First-principles data

Compound	Space group	System	Theory	Substitution energy E_sub [eV]
HfTiAsP	P-3m1	Sb substituting for As, 1 in 8	r2SCAN+rVV10	1.15